- In₆TeO₁₂ in R3̄: DFT (r2SCAN) unit-cell volume (hexagonal axes, Z = 3) 701.7 Å³
- Hf₂VIn in P4/mmm: DFT (r2SCAN) unit-cell volume (4 atoms) 78.50 Å³
- Ca₂PdAl₃ in R3̄m: DFT (LDA) unit-cell volume (hexagonal axes) 341.9 Å³, number of atoms in the cell 18
- Ba2In2Se5 in Pbca: PBE+D3 unit-cell volume (72 atoms) 2189 Å³, volume per atom 30.40 Å³